Computed values

At the r²SCAN level, Ti5Mg in Cm shows a main component Vzz of the EFG tensor at Mg of 1.45 ×10²¹ V/m², a Mg quadrupolar asymmetry parameter ηQ of 0.49, a magnitude of the Mg quadrupole coupling constant of 6.96 MHz and a frequency of the uppermost Mg NQR line of 2.00 MHz.
At the r²SCAN level, ZnRh2Sr3 in R-3c shows a main component Vzz of the EFG tensor at Sr of 5.74 ×10²¹ V/m², a Sr quadrupolar asymmetry parameter ηQ of 0.18, a magnitude of the Sr quadrupole coupling constant of 42.4 MHz, a frequency of the uppermost Sr NQR line of 7.04 MHz, a main component Vzz of the EFG tensor at Rh of -4.68 ×10²¹ V/m² and a Rh quadrupolar asymmetry parameter ηQ of 0.00.
At the r²SCAN level, In4ScY2La in R-3m shows a main component Vzz of the EFG tensor at La of -0.20 ×10²¹ V/m², a La quadrupolar asymmetry parameter ηQ of 0.00, a magnitude of the La quadrupole coupling constant of 0.986 MHz, a frequency of the uppermost La NQR line of 0.211 MHz, a main component Vzz of the EFG tensor at Y of 0.31 ×10²¹ V/m² and an Y quadrupolar asymmetry parameter ηQ of 0.00.
At the r²SCAN level, CaGe in Cmcm shows a main component Vzz of the EFG tensor at Ca of -0.89 ×10²¹ V/m², a Ca quadrupolar asymmetry parameter ηQ of 0.04, a magnitude of the Ca quadrupole coupling constant of 0.875 MHz, a frequency of the uppermost Ca NQR line of 0.187 MHz, a main component Vzz of the EFG tensor at Ge of -11.6 ×10²¹ V/m² and a Ge quadrupolar asymmetry parameter ηQ of 0.60.